First-principles data

According to r2SCAN meta-GGA, Hf2ON2 in P21/m has a per-atom electron population of the occupied Hf(5d) states of 1.9, a VBM-referenced center of mass of the occupied Hf 5d partial DOS of -3.53 eV, a per-atom electron population of the occupied O(2p) states of 4.8, a VBM-referenced center of mass of the occupied O 2p partial DOS of -3.78 eV, a per-atom electron population of the occupied N(2p) states of 4.2 and a VBM-referenced center of mass of the occupied N 2p partial DOS of -2.50 eV. At the r2SCAN meta-GGA level, ZnRhF6 in R-3 shows a Θ_CW of 0.37 K.